DFT (r2SCAN) gives tetragonal Ti-Ru-Al compound TiRu₄Al₃ (I4/mmm) a permittivity at 633 nm (ε1) of 3.6 and a permittivity at 633 nm (ε2) of 10.

r2SCAN with HSE06 band edges gives TiAl2 on AlP(001) (remark: this method failed its lab check) an electron barrier of 0.51 eV and a hole barrier of 1.75 eV.

DFT (r2SCAN) gives orthorhombic YCoB₄ (yttrium cobalt boride) (Pbam) a states at the Fermi level per eV per atom of its element (Y 4d) of 0.089, a states at the Fermi level per eV per atom of its element (Co 3d) of 0.17 and a states at the Fermi level per eV per atom of its element (B 2p) of 0.029.

MACE-MPA-0 (machine-learned potential) predicts that hexagonal Co-Cu compound Co₅Cu (P-6m2) (remark: without LO-TO splitting) has a top optical phonon of 244 cm-1.

r2SCAN+DMFT at 600 K with a fixed double counting predicts that HfNbC (Pmn21) has a magnetic ions' share of the states at the poorer edge of the gap by DMFT, taken as 0 if there is no gap or a wide band sets it of 0.00 %.

DFT (r2SCAN) gives rhombohedral V₃N₂ (vanadium nitride) (R-3c) a highest mode slope of 3.8 cm-1/GPa, a highest mode Gruneisen parameter of 1.73, a least Gruneisen parameter of modes from 50 cm-1 of 1.1 and a bulk modulus of 299 GPa.

DFT (r2SCAN) gives CuAg2Zn4 (C2/m) a mean Bader charge (Cu) of -0.12 e, a mean Bader charge (Ag) of -0.19 e and a mean Bader charge (Zn) of 0.13 e.

a learned potential, on a structure that the potential relaxed and DFT didn't predicts that monoclinic CdHf₂O₅ (cadmium hafnium oxide) (P2₁/c) has a volume by a learned potential, on a structure that it relaxed and DFT didn't of 10.90 Å³ per atom, a formation energy by a learned potential, on a structure that it relaxed and DFT didn't of -3.183 eV per atom and an energy above rivals by a learned potential, on a structure that it relaxed and DFT didn't of 74 meV per atom.

DFT (r2SCAN) gives rhombohedral LiLuC₂O₆ (R-3) a quadrupole coupling size (Lu) of 706 MHz, a highest NQR line (Lu) of 151 MHz, a field gradient Vzz (C) of 3.07 ×10²¹ V/m², a field gradient's asymmetry (C) of 0.00, a field gradient Vzz (O) of 12.2 ×10²¹ V/m² and a field gradient's asymmetry (O) of 0.92.

r2SCAN+rVV10 gives rhombohedral UHBrCl (R3m) a net moment of 0.00 μB/atom.

r2SCAN with HSE06 band edges gives N on O's site in alpha-SrSiO3 (C2/c) (site 8f at 0.11 0.31 0.75) (remark: further charges may be stable) a transition level above valence band (0/-1) of 2.47 eV and a transition level below conduction band (0/-1) of 3.95 eV.

r2SCAN+rVV10 predicts that rhombohedral KPaAs₂ (potassium protactinium arsenide) (R-3m) has an energy of formation of -1.00 eV/atom.